Task: estimate the DFT-HSE06 result for rhombohedral barium hexafluoroiridate(IV) (R-3m).
Answer: sizes of the largest moments within atomic spheres (Ir) 0.54 μB

Q: What does DFT-r2SCAN give for tetragonal ordered ScCu2Ga1.5Al0.5 (P-4m2)?
A: The bulk modulus is 109 GPa.

Task: estimate the r2SCAN+rVV10 result for cubic AlP (110)/cubic Si (110).
Answer: work of separation 2.75 J/m², shortest distance across 2.29 Å and interface dipole -0.417 eV

Task: estimate the DFT-r2SCAN result for TiRuTe (F-43m).
Answer: electron Frohlich coupling 0.372, electron polaron binding 14 meV, electron polaron mass 0.70 m_e, hole Frohlich coupling 0.447, hole polaron binding 17 meV and hole polaron mass 0.93 m_e